Calculated properties

formula, space group, method, remark, result
LiTl2GaF6, No. 225, GGA-PBE, -, total magnetic moment 0.00 μB per formula unit
ThRu3C, No. 221, r2SCAN+rVV10, -, magnetic moment 0.00 μB per formula unit
Pt3HgIn2, No. 191, r2SCAN+rVV10, -, net moment 0.00 μB/formula unit
Tl3NiCl6, No. 14, r2SCAN+U+rVV10, -, magnetic moment 1.12 μB/formula unit
SmTaO4, C2/c, r²SCAN, 4f moments left out, total magnetic moment 0.00 μB per formula unit
AgScO, P4/nmm, r²SCAN, -, net magnetic moment 0.00 μB per formula unit
BaCaO2, No. 62, r²SCAN, -, total spin moment 0.00 μB/formula unit
CsCuO2, No. 63, r²SCAN, -, magnetic moment 0.00 μB per formula unit
LaScNiO4, No. 107, LAK, another spin order may be lower, magnetic moment 1.90 μB per formula unit
Sc5Ga3, No. 193, GGA-PBE, -, total spin moment per formula unit 0.00 μB
AgAlGe2Se4, No. 14, r2SCAN+rVV10, -, magnetic moment 0.00 μB per formula unit
V2MoZn, No. 123, r²SCAN, -, total spin moment per formula unit 0.00 μB